DFT results

Crystal	Symmetry	Method	Remark	Total spin moment [μB/formula unit]
Co5Ni3Pt2	Amm2	DFT-PBEsol	another spin order may be lower	11.32